Simulation summary

MS-PBEl gives holmium polonide [I4/mmm, #139] a net moment of 0.00 μB/formula unit.
r²SCAN gives Al2CO [R-3m] a total spin moment of 0.00 μB/formula unit.
HSE06+D3 predicts that silver cyanide [R3m, #160] has a net moment per formula unit of 0.00 μB.
GGA-PBE gives KBa2O [Cmme] a net moment of 0.00 μB per formula unit.
HSE gives cobalt hexafluorozirconate [I4/m, #87] (remark: another spin order may be lower) a magnetic moment per formula unit of 3.00 μB.
LAK gives NaMgP [P4/nmm, #129] a magnetic moment of 0.00 μB/formula unit.
r²SCAN+rVV10 gives Sn2NF [Pccm, #49] a magnetic moment per formula unit of 0.00 μB.
r²SCAN predicts that LiScMg2 [Fm-3m, #225] has a total spin moment of 0.00 μB per formula unit.
GGA-PBEsol predicts that americium oxychloride [P4/nmm, #129] has a net magnetic moment of 6.0 μB/formula unit.
r²SCAN predicts that CrMn6Co5 [Cmmm, #65] has a magnetic moment of 21.28 μB per formula unit.
vdW-DF3-opt2 gives HfNBr [Pmmn] a total spin moment of 0.00 μB/formula unit.
GGA-PBEsol gives Nd3Pt2In3 [P-62m] (remark: another spin order may be lower) a net magnetic moment per formula unit of 10.17 μB.
r²SCAN+rVV10 predicts that C14H16N2NiO6 [P21/c, #14] has a total magnetic moment of 2.00 μB/formula unit.
r²SCAN predicts that Zr4Co [I4/m, #87] has a net moment of 1.37 μB/formula unit.
GGA-PBE predicts that HfVS4 [P2/m] has a net magnetic moment of 1.02 μB/formula unit.
GGA-PBEsol gives Sr2NiMoO6 [Fm-3m] (remark: other calculations of this phase find no net moment) a net moment of 2.0 μB per formula unit.
vdW-DF2 predicts that molybdenum diiodide [Cmce, #64] has a total spin moment of 0.00 μB per formula unit.
r²SCAN gives Fe6PtPdMn2 [P4mm] (remark: another spin order may be lower) a total spin moment per formula unit of 25.18 μB.
r²SCAN predicts that vaterite-type yttrium borate [C2/c, #15] has a total spin moment of 0.00 μB per formula unit.
r²SCAN+U gives KCoO2 [P21/c, #14] a net moment of 0.00 μB/formula unit.
r²SCAN gives BiPtRhIrO6 [P2/m, #10] a total magnetic moment of 0.00 μB/formula unit.
r²SCAN+rVV10 predicts that Y2O2Te [I4/mmm] has a total spin moment of 0.00 μB/formula unit.
r²SCAN gives CoNiCu2 [C2/m, #12] (remark: another spin order may be lower) a total spin moment per formula unit of 2.39 μB.
r²SCAN predicts that LaCo2Ni3 [Cmmm, #65] has a net magnetic moment of 4.39 μB/formula unit.